{"compound": "NbReSSe3", "space_group": "P3m1", "method": "PBE+D3(BJ)", "unit cell volume [Å³]": 117.7, "number of formula units Z": 1}
{"compound": "AlMnSi", "space_group": "P4/nmm, no. 129", "method": "DFT-PBE", "cell volume V (12 atoms) [Å³]": 147.0}
{"compound": "BaLiSb", "space_group": "P6₃/mmc, no. 194", "method": "DFT-HSE06", "volume of the conventional unit cell [Å³]": 190.9, "number of atoms in the cell": 6}
{"compound": "hcp Y", "space_group": "P63/mmc", "method": "PET-OMat-S (machine-learned potential)", "unit cell volume [Å³]": 65.70, "number of atoms in the cell": 2}
{"compound": "BeZn2Hg2Te5", "space_group": "Pm", "method": "revTPSS", "conventional cell volume [Å³]": 595.7, "number of atoms in the cell": 20, "volume per atom [Å³]": 29.78}
{"compound": "TiZr₂O₃", "space_group": "P6̄2m, no. 189", "method": "DFT-r2SCAN", "unit cell volume (Z = 1) [Å³]": 73.02, "volume per atom [Å³]": 12.17}
{"compound": "TiSc₅N₆", "space_group": "P3̄m1, no. 164", "method": "PET-OMat-S (machine-learned potential)", "volume of the conventional unit cell (12 atoms) [Å³]": 133.8}
{"compound": "Li₃GaB₂O₆", "space_group": "P1̄, no. 2", "method": "DFT-r2SCAN", "cell volume (24 atoms) [Å³]": 232.6}